According to r2SCAN, Ga4AuCu in P4/mmm has a mean Bader basin volume (Cu) of 14.9 Å³, a mean Bader basin volume (Au) of 24.2 Å³ and a mean Bader basin volume (Ga) of 16.2 Å³.
At the r2SCAN level, Al3Ni2MnTi3 in P-62m (remark: metallic, and in good metals electrons carry most of the heat) shows a bulk over shear modulus of 2.47, a longitudinal sound speed of 6.50 km/s, a transverse sound speed of 3.33 km/s, a mean sound speed of 3.74 km/s, a Debye temperature of 462 K and a minimum lattice thermal conductivity of 1.3 W/(m K).
According to r²SCAN+rVV10, Tl2SbOF5 in I4mm has an electron mass (in the ab plane) of 0.56 m_e and an electron mass (along c) of 1.3 m_e.
According to r²SCAN + SOC, příbramite (copper antimony diselenide) (remark: The undoped crystal's own electrons and holes change the coefficient by 10 μV/K or more up to 10¹⁸ per cm³ at 600 K and up to 10²⁰ at 900 K, and the second set's often at heavier doping and lower temperature too. Those values, of which some even have their sign reversed, hang on the gap, and on giving electrons and holes the same relaxation time. r2SCAN usually makes a gap too narrow) has a undoped Seebeck coefficient (600 K) of -409 μV/K and a undoped Seebeck coefficient (900 K) of -284 μV/K.
At the r2SCAN level, CuNi3 in Pmmn shows a magnetic moment of 0.46 μB per atom.
At the r2SCAN level, the (0001) Nb6SrK2Cl18 surface in R-3 (outermost layer half a layer of Sr, subsurface KCl3, from the bulk band edges) shows a surface electron affinity of 3.90 eV.
According to r2SCAN, InCu5Y12 in Immm has an electrons per atom (filled shells, Y 4d) of 2.1, a band centre from the Fermi level (filled shells, Y 4d) of -1.35 eV, an electrons per atom (filled shells, Cu 3d) of 9.7, a band centre from the Fermi level (filled shells, Cu 3d) of -3.40 eV, an electrons per atom (filled shells, In 5s) of 1.2 and a band centre from the Fermi level (filled shells, In 5s) of -5.64 eV.
According to r²SCAN+rVV10, Im-3m Li(110) on P42/mnm Ti2N(111), fit 4 has a work of separation of 2.05 J/m², a shortest distance across of 1.99 Å and a contact potential of -0.826 eV.
At the HSE06, as a correction to r²SCAN+U+rVV10 level, the (010) columbite-type nickel metavanadate surface in Pbcn shows a surface ionisation energy by HSE06 of 8.75 eV and a surface electron affinity by HSE06 at the most stable face of 5.72 eV.
At the r2SCAN level, Rb2SnF4 in Pnma shows a magnetic moment of 0.00 μB per atom.
According to r2SCAN, In4Pd2Ir in I4/mmm has a mean Bader charge (Ir) of -1.08 e, a mean Bader charge (Pd) of -0.67 e and a mean Bader charge (In) of 0.60 e.
At the r2SCAN level, Ir2NiY2 in C2/c shows a volume of 19.2 Å³ per atom.
According to r²SCAN+rVV10, ZrMg2N2 in P-3m1 has a density of 4.10 g/cm³, an energy above competing phases of 97 meV/atom, a cohesive energy of 5.08 eV/atom and a states at Fermi level of 0.24 per eV per atom.
According to r2SCAN, orthorhombic Al6Mn has a largest spin moment within a sphere of 1.63 μB.
According to r²SCAN+rVV10 with HSE06 band edges, the Fe3Al2Si3(001) [P-1]/KSmS2(0001) [R-3m] heterointerface (remark: 4f levels left out) has a valence offset (film less substrate) of 2.23 eV and a conduction offset (film less substrate) of 0.14 eV.
According to r²SCAN+rVV10, a two-dimensional crystal of TaNaOCl4 in C2/m (layer number N = 1) has a cleavage energy of 0.20 J/m².
According to r2SCAN, ScHfNi in Pnma has an interband ε2 (3 eV) of 15 and an interband ε2 (5 eV) of 8.7.
At the r²SCAN+rVV10 shifted to the HSE06 gap level, RbGeH in P2_1/m shows a refractive index at long wavelengths of 2.67, an electronic permittivity of 7.15, a refractive index at 589 nm of 3.42, a birefringence at long wavelengths of 0.976, a birefringence at 589 nm of 2.503 and an onset of direct absorption at 1 per μm of 1.17 eV.
According to r²SCAN+rVV10, SrCs3Ge2Cl9 in P-3m1 has an electrons per atom (filled shells, Cs 5p) of 6.0, a band centre from the valence band top (filled shells, Cs 5p) of -7.95 eV, an electrons per atom (filled shells, Ge 4s) of 1.9, a band centre from the valence band top (filled shells, Ge 4s) of -6.22 eV, an electrons per atom (filled shells, Ge 4p) of 1.5 and an electrons per atom (filled shells, Cl 3p) of 5.6.
At the r2SCAN level, Hg2MgY in Fm-3m shows an interband ε2 (3 eV) of 11 and an interband ε2 (5 eV) of 4.2.
According to the study of adsorption in HSE06+D4 (starting from r²SCAN's structures), the (100) surface of DyFeO3 in Pnma has an adsorption energy of H by HSE06+D4 of -0.83 eV, an adsorption energy of CH3 by HSE06+D4 of 0.43 eV and an adsorption energy of H less that of CH3 by HSE06+D4 of -1.25 eV.
At the r2SCAN level, RuCs2F6 in I4/mmm shows an electrons per atom (filled shells, Cs 5p) of 6.0, a band centre from the valence band top (filled shells, Cs 5p) of -7.31 eV, an electrons per atom (filled shells, Ru 4d) of 5.6, a band centre from the valence band top (filled shells, Ru 4d) of -4.08 eV, an electrons per atom (filled shells, F 2p) of 5.6 and a band centre from the valence band top (filled shells, F 2p) of -4.67 eV.
At the r²SCAN + SOC level, negative charge carriers (e⁻) in La3Si2O8Cl in C2/c (remark: The electrons are so heavy that they may hop rather than move in bands, which the calculation assumes) shows a Seebeck coefficient at 600 K (doping 1e+18 per cm³) of -841 μV/K, a Seebeck coefficient at 600 K (doping 1e+19 per cm³) of -643 μV/K, a Seebeck coefficient at 600 K (doping 1e+20 per cm³) of -444 μV/K and a Seebeck coefficient at 600 K (doping 1e+21 per cm³) of -244 μV/K.
At the r2SCAN level, Ca5PdAg4 in P4/mmm (remark: metallic, and in good metals electrons carry most of the heat) shows a bulk over shear modulus of 2.30, a longitudinal sound speed of 3.70 km/s, a transverse sound speed of 1.94 km/s, a mean sound speed of 2.17 km/s, a Debye temperature of 223 K and a minimum lattice thermal conductivity of 0.50 W/(m K).